DFT results

1. NiClF₃ [P1]: r2SCAN+U+rVV10 NN Ni–F separation 1.81 Å, nearest-neighbour Cl–Cl distance 1.95 Å
2. Cu(O₂)F₃ [P2/m]: r2SCAN+rVV10 nearest-neighbour O–O distance 1.19 Å, NN Cu–F separation 1.88 Å
3. MnRhGe [P6̄2m]: DFT-r2SCAN NN Rh–Ge separation 2.46 Å, NN Mn–Ge separation 2.66 Å
4. HfMn₅ [F4̄3m]: DFT-r2SCAN nearest-neighbour Mn–Mn distance 2.46 Å, NN Hf–Mn separation 2.91 Å
5. Sr6Co3FeO12 [C2]: r2SCAN+U NN Co–O separation 1.87 Å, NN Fe–O separation 1.97 Å, NN Sr–O separation 2.44 Å
6. CeTbEr₂N₄ [P2/m]: DFT-r2SCAN NN Er–N separation 2.43 Å, NN Ce–N separation 2.46 Å, NN Tb–N separation 2.47 Å
7. Ba₅Ge₂Si [I4/mcm]: DFT-r2SCAN nearest-neighbour Ge–Ge distance 2.59 Å, NN Ba–Ge separation 3.47 Å, NN Ba–Si separation 3.61 Å
8. LaNi₃Zn₂ [P6/mmm]: DFT-r2SCAN NN Ni–Zn separation 2.44 Å, nearest-neighbour Ni–Ni distance 2.48 Å, NN La–Ni separation 2.82 Å
9. Zr₃Ti₂In₃ [P6₃/mcm]: DFT-r2SCAN nearest-neighbour Ti–Ti distance 2.83 Å, NN Ti–In separation 2.91 Å, NN Zr–In separation 2.93 Å
10. Sr₅Pd₂In [I4/mcm]: DFT-r2SCAN nearest-neighbour Pd–Pd distance 2.82 Å, NN Sr–Pd separation 3.23 Å, NN Sr–In separation 3.57 Å
11. Ba₃Pb₂PaO₉ [P3̄m1]: DFT-r2SCAN NN Pa–O separation 2.15 Å, NN Pb–O separation 2.19 Å, NN Ba–O separation 2.97 Å
12. SmCoB₅O₁₀ [P2₁/c]: r2SCAN+U NN B–O separation 1.34 Å, NN Co–O separation 2.06 Å, NN Sm–O separation 2.32 Å
13. KNaMnSe3 [P-1]: r2SCAN+rVV10 NN Mn–Se separation 2.42 Å, NN Na–Se separation 2.86 Å, NN K–Se separation 3.28 Å
14. ordered Cd₀.₇₅Zn₀.₂₅O [Cmmm]: DFT-r2SCAN NN Zn–O separation 2.09 Å, NN Cd–O separation 2.29 Å
15. Cu₁₈Ga [R3̄]: DFT-r2SCAN nearest-neighbour Cu–Cu distance 2.52 Å, NN Cu–Ga separation 2.55 Å
16. TaRu₂Rh [P4/mmm]: DFT-r2SCAN nearest-neighbour Ru–Ru distance 2.73 Å, NN Ta–Rh separation 2.73 Å